| Compound | Space group | Method | MCA constant K calculated self-consistently with PBE [MJ/m³] | Self-consistent PBE magnetocrystalline anisotropy energy per magnetic atom [meV] |
|---|---|---|---|---|
| HfMnP | Pnma | PBE with spin-orbit coupling, self-consistent | 0.14 | 0.037 |